First-principles data

With CHGNet 0.3.0 (machine-learned potential), we obtain for AlB2-type scandium diboride (No. 191) (-0.8% isotropic strain within the (10-10) plane) a min. optical phonon freq. at Γ (imag. as negative) of 282.9 cm-1.